First-principles data

## AuCd (No. 187)
PBE results
unit cell volume: 39.35 Å³
number of atoms in the cell: 2
volume per atom: 19.68 Å³

## Hf<sub>2</sub>TiO<sub>6</sub> (No. 12)
r²SCAN+U results
unit cell volume (18 atoms): 195.5 Å³

## Hg<sub>4</sub>Zn<sub>2</sub>Se<sub>3</sub>Te<sub>3</sub> (No. 6)
PET-OMat-S (machine-learned potential) results
unit cell volume: 374.9 Å³
number of formula units Z: 1

## Rh<sub>6</sub>CuGa<sub>5</sub> (No. 65)
r2SCAN results
unit cell volume (Z = 2): 320.2 Å³
volume per atom: 13.34 Å³